{"compound": "AgRb4Cl7", "space_group": "No. 12", "method": "r2SCAN+rVV10", "energy above hull [meV/atom]": 77, "cohesive energy [eV/atom]": 2.97, "states at Fermi level [per eV per atom]": 0.007, "unenhanced Sommerfeld coefficient [mJ/(mol K²)]": 0.19, "density [g/cm³]": 2.99}
{"compound": "In2TeSe", "space_group": "No. 99", "method": "r2SCAN+rVV10", "energy above hull [meV/atom]": 95, "cohesive energy [eV/atom]": 3.08, "states at Fermi level [per eV per atom]": 0.38, "unenhanced Sommerfeld coefficient [mJ/(mol K²)]": 3.56, "density [g/cm³]": 6.58, "formation energy with spin-orbit coupling [eV/atom]": -0.447}
{"compound": "PuCu2K2Te4", "space_group": "No. 12", "method": "r2SCAN+rVV10", "energy above hull [meV/atom]": 3, "cohesive energy [eV/atom]": 3.56, "states at Fermi level [per eV per atom]": 0.49, "unenhanced Sommerfeld coefficient [mJ/(mol K²)]": 10.35, "density [g/cm³]": 5.98, "formation energy with spin-orbit coupling [eV/atom]": -0.917}
{"compound": "GaIr4Ti5", "space_group": "No. 123", "method": "r2SCAN meta-GGA", "energy above hull [meV/atom]": 99, "cohesive energy [eV/atom]": 6.25, "states at Fermi level [per eV per atom]": 0.97, "unenhanced Sommerfeld coefficient [mJ/(mol K²)]": 22.9, "density [g/cm³]": 11.89, "formation energy with spin-orbit coupling [eV/atom]": -0.773}
{"compound": "Bi5Rh3Ba2", "space_group": "No. 72", "method": "r2SCAN+rVV10", "energy above hull [meV/atom]": 57, "cohesive energy [eV/atom]": 3.99, "states at Fermi level [per eV per atom]": 0.42, "unenhanced Sommerfeld coefficient [mJ/(mol K²)]": 9.9, "density [g/cm³]": 10.12, "formation energy with spin-orbit coupling [eV/atom]": -0.485}
{"compound": "Pt6NiLa2B", "space_group": "No. 166", "method": "r2SCAN meta-GGA", "energy above hull [meV/atom]": 50, "cohesive energy [eV/atom]": 6.14, "states at Fermi level [per eV per atom]": 0.39, "unenhanced Sommerfeld coefficient [mJ/(mol K²)]": 9.1, "density [g/cm³]": 13.9, "formation energy with spin-orbit coupling [eV/atom]": -0.826}
{"compound": "Al5PtCa", "space_group": "No. 123", "method": "r2SCAN meta-GGA", "energy above hull [meV/atom]": 95, "cohesive energy [eV/atom]": 4.21, "states at Fermi level [per eV per atom]": 0.24, "unenhanced Sommerfeld coefficient [mJ/(mol K²)]": 3.99, "density [g/cm³]": 4.79, "formation energy with spin-orbit coupling [eV/atom]": -0.534}
{"compound": "V4Ga2CN", "space_group": "P-3m1", "method": "r2SCAN meta-GGA", "energy above hull [meV/atom]": 5, "cohesive energy [eV/atom]": 5.32, "states at Fermi level [per eV per atom]": 0.56, "unenhanced Sommerfeld coefficient [mJ/(mol K²)]": 10.48, "density [g/cm³]": 6.59}
{"compound": "Sc4PbC2Bi", "space_group": "P-6m2", "method": "r2SCAN meta-GGA", "energy above hull [meV/atom]": 0.0, "cohesive energy [eV/atom]": 5.32, "states at Fermi level [per eV per atom]": 0.43, "unenhanced Sommerfeld coefficient [mJ/(mol K²)]": 8.16, "density [g/cm³]": 6.84, "formation energy with spin-orbit coupling [eV/atom]": -0.762}
{"compound": "SnNbHf2", "space_group": "No. 123", "method": "r2SCAN meta-GGA", "energy above hull [meV/atom]": 12, "cohesive energy [eV/atom]": 5.88, "states at Fermi level [per eV per atom]": 0.63, "unenhanced Sommerfeld coefficient [mJ/(mol K²)]": 5.92, "density [g/cm³]": 11.58, "formation energy with spin-orbit coupling [eV/atom]": -0.281}
{"compound": "Cs3K(O2)3", "space_group": "R-3c", "method": "r2SCAN meta-GGA", "energy above hull [meV/atom]": 36, "cohesive energy [eV/atom]": 3.00, "states at Fermi level [per eV per atom]": 1.04, "unenhanced Sommerfeld coefficient [mJ/(mol K²)]": 24.5, "density [g/cm³]": 4.06}
{"compound": "IrMnGe", "space_group": "No. 189", "method": "r2SCAN meta-GGA", "energy above hull [meV/atom]": 34, "cohesive energy [eV/atom]": 5.13, "states at Fermi level [per eV per atom]": 0.37, "unenhanced Sommerfeld coefficient [mJ/(mol K²)]": 2.58, "density [g/cm³]": 12.04, "formation energy with spin-orbit coupling [eV/atom]": -0.377}
{"compound": "Zn7Au3Rh", "space_group": "No. 63", "method": "r2SCAN meta-GGA", "energy above hull [meV/atom]": 65, "cohesive energy [eV/atom]": 2.58, "states at Fermi level [per eV per atom]": 0.28, "unenhanced Sommerfeld coefficient [mJ/(mol K²)]": 7.2, "density [g/cm³]": 11.33, "formation energy with spin-orbit coupling [eV/atom]": -0.220}
{"compound": "AuNiFe", "space_group": "No. 44", "method": "r2SCAN meta-GGA", "energy above hull [meV/atom]": 84, "cohesive energy [eV/atom]": 4.23, "states at Fermi level [per eV per atom]": 0.52, "unenhanced Sommerfeld coefficient [mJ/(mol K²)]": 3.66, "density [g/cm³]": 12.78, "formation energy with spin-orbit coupling [eV/atom]": -0.002}
{"compound": "Pt3RhZr2Si4", "space_group": "No. 115", "method": "r2SCAN meta-GGA", "energy above hull [meV/atom]": 49, "cohesive energy [eV/atom]": 6.28, "states at Fermi level [per eV per atom]": 0.23, "unenhanced Sommerfeld coefficient [mJ/(mol K²)]": 5.4, "density [g/cm³]": 10.26, "formation energy with spin-orbit coupling [eV/atom]": -1.022}
{"compound": "Co3RuS8", "space_group": "R-3", "method": "r2SCAN meta-GGA", "energy above hull [meV/atom]": 12, "cohesive energy [eV/atom]": 4.19, "states at Fermi level [per eV per atom]": 0.31, "unenhanced Sommerfeld coefficient [mJ/(mol K²)]": 8.8, "density [g/cm³]": 5.16}
{"compound": "Au6ZnAl", "space_group": "P-6m2", "method": "r2SCAN meta-GGA", "energy above hull [meV/atom]": 40, "cohesive energy [eV/atom]": 3.36, "states at Fermi level [per eV per atom]": 0.29, "unenhanced Sommerfeld coefficient [mJ/(mol K²)]": 5.44, "density [g/cm³]": 15.86, "formation energy with spin-orbit coupling [eV/atom]": -0.173}
{"compound": "Sn4PdSr", "space_group": "No. 63", "method": "r2SCAN meta-GGA", "energy above hull [meV/atom]": 66, "cohesive energy [eV/atom]": 3.58, "states at Fermi level [per eV per atom]": 0.46, "unenhanced Sommerfeld coefficient [mJ/(mol K²)]": 6.48, "density [g/cm³]": 7.14, "formation energy with spin-orbit coupling [eV/atom]": -0.423}
{"compound": "MnTaGe", "space_group": "No. 62", "method": "r2SCAN meta-GGA", "energy above hull [meV/atom]": 0.0, "cohesive energy [eV/atom]": 5.36, "states at Fermi level [per eV per atom]": 0.33, "unenhanced Sommerfeld coefficient [mJ/(mol K²)]": 2.37, "density [g/cm³]": 11.62, "formation energy with spin-orbit coupling [eV/atom]": -0.338}
{"compound": "HfIr2Cu", "space_group": "P4/mmm", "method": "r2SCAN meta-GGA", "energy above hull [meV/atom]": 51, "cohesive energy [eV/atom]": 6.77, "states at Fermi level [per eV per atom]": 0.87, "unenhanced Sommerfeld coefficient [mJ/(mol K²)]": 8.16, "density [g/cm³]": 17.51, "formation energy with spin-orbit coupling [eV/atom]": -0.639}
{"compound": "Pd5Fe4", "space_group": "No. 193", "method": "r2SCAN meta-GGA", "energy above hull [meV/atom]": 75, "cohesive energy [eV/atom]": 4.41, "states at Fermi level [per eV per atom]": 0.69, "unenhanced Sommerfeld coefficient [mJ/(mol K²)]": 14.58, "density [g/cm³]": 9.88}
{"compound": "IrRu5Nb6", "space_group": "No. 8", "method": "r2SCAN meta-GGA", "energy above hull [meV/atom]": 0.0, "cohesive energy [eV/atom]": 6.80, "states at Fermi level [per eV per atom]": 0.51, "unenhanced Sommerfeld coefficient [mJ/(mol K²)]": 14.5, "density [g/cm³]": 10.98, "formation energy with spin-orbit coupling [eV/atom]": -0.365}
{"compound": "CuMgSi", "space_group": "No. 44", "method": "r2SCAN meta-GGA", "energy above hull [meV/atom]": 61, "cohesive energy [eV/atom]": 3.56, "states at Fermi level [per eV per atom]": 0.21, "unenhanced Sommerfeld coefficient [mJ/(mol K²)]": 1.47, "density [g/cm³]": 4.26}
{"compound": "CuPd2Mg3Y3", "space_group": "No. 189", "method": "r2SCAN meta-GGA", "energy above hull [meV/atom]": 0.0, "cohesive energy [eV/atom]": 3.82, "states at Fermi level [per eV per atom]": 0.77, "unenhanced Sommerfeld coefficient [mJ/(mol K²)]": 16.20, "density [g/cm³]": 5.29}
{"compound": "Nb3Ir", "space_group": "Pm-3n", "method": "r2SCAN meta-GGA", "energy above hull [meV/atom]": 0.0, "cohesive energy [eV/atom]": 7.09, "states at Fermi level [per eV per atom]": 0.54, "unenhanced Sommerfeld coefficient [mJ/(mol K²)]": 5.04, "density [g/cm³]": 11.46, "formation energy with spin-orbit coupling [eV/atom]": -0.499, "measured": "density 11.52 g/cm³"}
{"compound": "Zn3AgSr", "space_group": "No. 63", "method": "r2SCAN meta-GGA", "energy above hull [meV/atom]": 41, "cohesive energy [eV/atom]": 2.04, "states at Fermi level [per eV per atom]": 0.55, "unenhanced Sommerfeld coefficient [mJ/(mol K²)]": 6.45, "density [g/cm³]": 6.23}
{"compound": "Sn6Co4Zr", "space_group": "No. 121", "method": "r2SCAN meta-GGA", "energy above hull [meV/atom]": 131, "cohesive energy [eV/atom]": 4.03, "states at Fermi level [per eV per atom]": 0.49, "unenhanced Sommerfeld coefficient [mJ/(mol K²)]": 12.8, "density [g/cm³]": 8.55, "formation energy with spin-orbit coupling [eV/atom]": -0.012}
{"compound": "Nb3SiTe6", "space_group": "No. 62", "method": "r2SCAN+rVV10", "energy above hull [meV/atom]": 0.0, "cohesive energy [eV/atom]": 4.58, "states at Fermi level [per eV per atom]": 0.35, "unenhanced Sommerfeld coefficient [mJ/(mol K²)]": 8.3, "density [g/cm³]": 6.81, "formation energy with spin-orbit coupling [eV/atom]": -0.557, "measured": "density 6.991 g/cm³ (orthorhombic, single crystal, calculated from X-ray cell)"}
{"compound": "Ga3CrSc3Ge2", "space_group": "No. 189", "method": "r2SCAN meta-GGA", "energy above hull [meV/atom]": 37, "cohesive energy [eV/atom]": 4.14, "states at Fermi level [per eV per atom]": 0.29, "unenhanced Sommerfeld coefficient [mJ/(mol K²)]": 6.21, "density [g/cm³]": 5.71}
{"compound": "Rb4Se5S3", "space_group": "No. 12", "method": "r2SCAN+rVV10", "energy above hull [meV/atom]": 117, "cohesive energy [eV/atom]": 2.88, "states at Fermi level [per eV per atom]": 0.28, "unenhanced Sommerfeld coefficient [mJ/(mol K²)]": 7.9, "density [g/cm³]": 3.44}
{"compound": "In2TiZr2", "space_group": "No. 12", "method": "r2SCAN meta-GGA", "energy above hull [meV/atom]": 73, "cohesive energy [eV/atom]": 4.45, "states at Fermi level [per eV per atom]": 0.46, "unenhanced Sommerfeld coefficient [mJ/(mol K²)]": 5.35, "density [g/cm³]": 7.11}
{"compound": "NiK2Br6", "space_group": "No. 225", "method": "r2SCAN+U+rVV10", "energy above hull [meV/atom]": 110, "states at Fermi level [per eV per atom]": 0.50, "unenhanced Sommerfeld coefficient [mJ/(mol K²)]": 10.62, "density [g/cm³]": 4.08}